Simulation summary

formula	symmetry	case	theory	remark	result
NbPd6Pt2	C2/m	-	r2SCAN meta-GGA	-	mean Bader effective charge QB of Nb 1.67 e; mean Bader effective charge QB of Pd -0.12 e; mean Bader effective charge QB of Pt -0.48 e
P6/mmm HfB2(0001) on P63mc GaN(0001)A, fit 3	-	-	r2SCAN+rVV10	-	shortest film–substrate distance 2.07 Å; interface dipole -0.864 eV
Y2Ir3Si4	Cmce	-	r2SCAN meta-GGA	-	ħω_p (intraband, unscreened) 3.39 eV; minimum unscreened plasma energy over polarizations 3.02 eV; lowest volume plasmon energy Ep 19.06 eV; solar absorptance αs (opaque) 48 %; visible light transmission (VLT) through a 10 nm film 34 %; width of the hyperbolic frequency range 0.00 eV
LiMgAl3Si9O24	R3	-	HSE06 hybrid DFT	-	computed minimum direct energy gap 6.06 eV
SrNiAs	I41md	-	r2SCAN meta-GGA	-	Drude plasma energy ħΩ_p 3.28 eV; Fermi-surface rms average of vF 3.89 ×10⁵ m/s; ρ0 × λ 18.1 ×10⁻¹⁶ Ω m²; plasma frequency along the direction where it is lowest 3.14 eV; plasma frequency along the direction where it is highest 3.36 eV; ρλ along the most favorable axis 16.5 ×10⁻¹⁶ Ω m²
Rb2NaPaTe4	P2/m	-	r2SCAN+rVV10	-	hole effective mass perpendicular to the ab plane 1.4 mₑ; hole effective mass along b 2.1 mₑ; effective hole mass parallel to a 3.8 mₑ
BaPtAgSb2	P4/nmm	-	r2SCAN+rVV10	-	B0 78 GPa
Rb2TeAt6(101) slab	I4/m	thickness t = 13.5 Å	PET-MAD-S 1.6+D3(BJ) (machine-learned potential)	-	surface energy 0.13 J/m²
K2Sc2Bi2Se	I4/mmm	-	HSE06 hybrid DFT	-	computed VBM–CBM gap 0.00 eV
kesterite Cu$_2$BeSnSe$_4$	-	erbium-for-copper substitution, 2a site at x = 0, y = 0, z = 0, growth conditions giving the lowest defect formation energy	r2SCAN with HSE06 band edges	further charges may be stable	formation energy (charge +2, Fermi level at VBM) 1.24 eV; formation energy (charge +1, Fermi level at VBM) 2.35 eV; formation energy (charge 0, Fermi level at VBM) 2.95 eV
TiRhIr4	Cmmm	-	r2SCAN meta-GGA	-	Bader volume averaged over Ti sites 8.4 Å^3; Bader volume averaged over Rh sites 14.5 Å^3; Bader volume averaged over Ir sites 15.6 Å^3
Na2FeAlMo2O10	P-1	-	r2SCAN+U	-	computed minimum direct energy gap 1.83 eV